First-principles data

r2SCAN+rVV10 predicts that CaCdSi (Cmcm) has a DOS near E<sub>F</sub> (about ±0.4 eV) of 0.161 states/eV per atom.
r²SCAN gives a P-on-Te substitution (site 1 of 2) in rhombohedral Y<sub>8</sub>SbTe<sub>4</sub>Se<sub>3</sub> (R-3m, No. 166) (1 out of 8) a DOS near E<sub>F</sub> (about ±0.4 eV) of 0.423 states/eV per atom.